Formula  Symmetry  Functional  Remark  Result
BaO  P63mc  DFT-r2SCAN  -  total magnetic moment per formula unit 0.00 μ_B
Co2PdTa4Se12  C2/m  r²SCAN+rVV10  -  net magnetic moment 0.00 μB/formula unit
Tb$_{3}$ZrAs$_{4}$ (terbium zirconium arsenide)  Cmmm, orthorhombic  DFT-HSE06  another spin order may be lower  magnetic moment 18.06 μB per formula unit
SnNbCl$_{7}$ (tin niobium chloride)  Cm, monoclinic  r²SCAN+rVV10  -  magnetic moment 0.00 μB per formula unit